{"formula": "phenacite-type germanium(IV) nitride", "case": "germanium on the nitrogen site (GeN), lattice site 6h, frac. coords 0.33 0.3 0.25, host decomposition products as atomic reservoirs", "xc": "r²SCAN with HSE06 band edges", "remark": "further charges may be stable", "E_form (E_F at midgap) [eV]": 4.70}
{"formula": "MoMnGe", "sg": "Pnma", "case": "double counting: fixed, bands: pbesol, kelvin: 600", "xc": "PBEsol+DMFT at 600 K with a fixed double counting, paramagnetic", "DMFT gap in the paramagnetic phase [eV]": 0.0, "largest screened local moment along one axis from paramagnetic DMFT [Bohr magnetons]": 1.89, "maximum root-mean-square z component of the instantaneous local moment in DMFT [Bohr magnetons]": 2.59}
{"formula": "In(NH3)(NH2)F2", "sg": "P2_1/c", "xc": "r²SCAN+rVV10", "DOS effective mass m*_DOS (holes) [m₀]": 4.1, "N_V (300 K) [cm^-3]": 2.1e+20, "ΔE(VB1–VB2) [eV]": 0.22}
{"formula": "MgZrN2", "sg": "I41/amd", "case": "at 600 K", "xc": "r2SCAN meta-GGA", "frequency at 50% cumulative lattice thermal conductivity [cm⁻¹]": 79, "frequency at 90% cumulative lattice thermal conductivity [cm⁻¹]": 364}
{"formula": "Ba2Ag4Sb3As", "sg": "P-4m2", "xc": "r²SCAN+rVV10", "electric field gradient V_zz at Ba [×10²¹ V/m²]": 1.85, "(V_xx − V_yy)/V_zz at the Ba site": 0.27, "magnitude of C_Q(Ba) [MHz]": 10.5, "highest-frequency Ba NQR line [MHz]": 5.33, "electric field gradient V_zz at As [×10²¹ V/m²]": -20.9, "(V_xx − V_yy)/V_zz at the As site": 0.00}
{"formula": "NaPbIrH6", "sg": "F-43m", "xc": "LC-ωPBE", "bulk elastic modulus [GPa]": 47}
{"formula": "Nb2Si", "sg": "Pnma", "case": "(1 0 0) slab, terminated by half a plane of Si, with Nb beneath", "xc": "r2SCAN meta-GGA", "surface energy σ [J/m^2]": 2.69}
{"formula": "amorphous N55Si45 at 2.714 g/cm³", "xc": "r²SCAN+rVV10", "remark": "a learned potential made the glass; this method failed its lab check; its conductivities tend to be low", "vibrational thermal conductivity at 100 K in the Allen–Feldman model [W/m-K]": 0.474, "vibrational thermal conductivity at 150 K in the Allen–Feldman model [W/m-K]": 0.764, "vibrational thermal conductivity at 200 K in the Allen–Feldman model [W/m-K]": 0.987, "vibrational thermal conductivity at 250 K in the Allen–Feldman model [W/m-K]": 1.15, "vibrational thermal conductivity at 400 K in the Allen–Feldman model [W/m-K]": 1.43, "vibrational thermal conductivity at 500 K in the Allen–Feldman model [W/m-K]": 1.53}
{"formula": "InGa2As3", "sg": "Cc", "case": "magnesium dopant on an indium site (MgIn)", "xc": "r²SCAN+rVV10 with HSE06 band edges", "charge-state transition level (0/-) referenced to the VBM [eV]": 0.02, "charge-state transition level (0/-) under the CBM [eV]": 0.99}
{"formula": "Ti4RhAl3", "sg": "P1", "xc": "GGA-PBEsol", "DOS near E_F (about ±0.4 eV) [states/eV per atom]": 0.900}
{"formula": "Cu2MnCl6", "sg": "P2_1/c", "xc": "r²SCAN+U", "CBM effective mass [m₀]": 2.10}
{"formula": "MgCoTeO6", "sg": "P312", "xc": "r²SCAN+U", "electron DOS mass m_de [m₀]": 4.3, "conduction-band effective DOS at 300 K [cm^-3]": 2.2e+20, "spacing of the two lowest conduction bands in the spin channel of the CBM [eV]": 0.51, "hole eff. mass [m₀]": 4.1, "DOS effective mass m*_DOS (holes) [m₀]": 10, "N_V (300 K) [cm^-3]": 8.4e+20}
{"formula": "SrCu2In3", "sg": "P6/mmm", "xc": "r2SCAN meta-GGA", "ρλ figure of merit along the worst transport axis [×10⁻¹⁶ Ω m²]": 15.1}
{"formula": "Sr3Zn2O4Cl2", "sg": "I4/mmm", "xc": "r2SCAN meta-GGA", "energy above hull (E_hull) [meV per atom]": 60, "energy of cohesion [eV per atom]": 4.45, "mass density [g/cm³]": 4.83}
{"formula": "Ni65Zn35 glass", "xc": "r2SCAN meta-GGA", "remark": "a learned potential made the glass; some cells are partly ordered", "ρ [g/cm³]": 8.70}
{"formula": "PuPtGeH", "sg": "P-6m2", "xc": "r2SCAN meta-GGA", "magnetic moment [Bohr magnetons per atom]": 0.00}
{"formula": "Pb2FeTaO6", "sg": "Pmm2", "xc": "r2SCAN meta-GGA", "remark": "not the ground state", "average volume per atom [Å³/atom]": 13.2}
{"formula": "eta-Ti4Zn2N", "xc": "r2SCAN meta-GGA", "bulk elastic modulus [GPa]": 156}
{"formula": "Cd(OH)2", "sg": "P-3m1", "measured": "formation enthalpy -560.7 kJ/mol (298.15 K, precipitated)", "xc": "r²SCAN+D4", "ΔH_f [eV per atom]": -1.18}
{"formula": "Ca2MnHfO6", "sg": "P2_1/c", "xc": "r²SCAN+U shifted to the HSE06 gap", "refractive index (589 nm, 18° from c)": 2.27, "index of refraction at 16° to the a-axis for a wavelength of 589 nm": 2.27, "n_b(589 nm)": 2.28}
{"formula": "Yb4As3", "sg": "I-43d", "case": "neutral N interstitial, 28-atom cell, As-rich", "xc": "r2SCAN meta-GGA", "formation enthalpy [eV]": 1.85}
{"formula": "La2CrC2", "sg": "P42/mnm", "xc": "r2SCAN meta-GGA", "modulus of rigidity [GPa]": 59.1, "elastic modulus (E) [GPa]": 148, "lateral contraction ratio ν": 0.25, "mass density [g/cm³]": 6.90, "bulk modulus (K) [GPa]": 97.7, "universal anisotropy": 0.20}
{"formula": "ScTe2", "sg": "Immm", "xc": "HSE06 hybrid DFT", "computed bandgap energy [eV]": 0.00}
{"formula": "Sr3Cu2In3", "sg": "C2/m", "xc": "r2SCAN meta-GGA", "strontium 4d density of states at the Fermi energy per eV per strontium atom": 0.40, "copper 3d density of states at the Fermi energy per eV per copper atom": 0.099, "indium 5s density of states at the Fermi energy per eV per indium atom": 0.035, "indium 5p density of states at the Fermi energy per eV per indium atom": 0.66}